DFT results

r2SCAN with HSE06 band edges gives v_{Te} in monoclinic Ag₂Ga₂TeS₃ (space group C2, no. 5) (Δμ at the growth limit of lowest defect ΔHf) a formation energy with the Fermi level at midgap of 1.97 eV.
r2SCAN+rVV10 with HSE06 band edges gives Hᵢ in tetragonal HgZnSe₂ (space group I4̄2d, no. 122) (Δμ at the growth limit of lowest defect ΔHf) a formation energy with the Fermi level at midgap of 1.16 eV.
r2SCAN with HSE06 band edges predicts that F_{S} in 6H-ZnS (Wyckoff 2b, x = 1/3, y = 2/3, z = 0.29, at the chemical potential limit most favourable to the defect) has a formation energy with the Fermi level at midgap of 1.00 eV.
r2SCAN with HSE06 band edges predicts that C_{O} in monoclinic Te₂O₅ (space group P2₁, no. 4) (Wyckoff 2a, (x, y, z) = (0.03, 0.65, 0.1), μi fixed by the compound's decomposition products) (remark: further charges may be stable) has a formation energy with the Fermi level at midgap of 5.97 eV.
r2SCAN with HSE06 band edges gives Ti on Ta's site in Ba2LaTaO6 (space group P21/c) (in the growth that favours it most) (remark: further charges may be stable) a formation energy with the Fermi level at midgap of 0.12 eV.
r2SCAN+rVV10 with HSE06 band edges predicts that Mg_{Cu} in orthorhombic Rb₂CuTaSe₄ (space group Fddd, no. 70) (Δμ at the growth limit of lowest defect ΔHf) has a formation energy with the Fermi level at midgap of 1.24 eV.
r2SCAN+rVV10 with HSE06 band edges gives As on Se's site in In2TeSe4 (space group I4/m) (in the growth that favours it most) a formation energy with the Fermi level at midgap of 1.30 eV.
r2SCAN with HSE06 band edges predicts that Cu on Si's site in Cu2SiSeS2 (space group Imm2) (in the growth that favours it most) (remark: further charges may be stable) has a formation energy with the Fermi level at midgap of 0.98 eV.
r2SCAN with HSE06 band edges predicts that Al on Zn's site in Zn4BeS5 (space group I-4m2) (site 4e at 0 0 0.2, in the growth that favours it most) (remark: further charges may be stable) has a formation energy with the Fermi level at midgap of -0.12 eV.
r2SCAN with HSE06 band edges gives Si on As's site in TiAs2O7 (space group C2/c) (in the growth that favours it most) a formation energy with the Fermi level at midgap of 1.07 eV.
r2SCAN with HSE06 band edges gives Ag_{Bi} in rhombohedral AgBiS₂ (space group R3̄m, no. 166) (Δμ at the growth limit of lowest defect ΔHf) (remark: further charges may be stable) a formation energy with the Fermi level at midgap of 0.13 eV.
r2SCAN with HSE06 band edges gives S_{O} in triclinic Ag₂W₂O₇ (space group P1̄, no. 2) (2i site at (0.17, 0.51, 0.7), in equilibrium with the host's decomposition products) a formation energy with the Fermi level at midgap of 6.32 eV.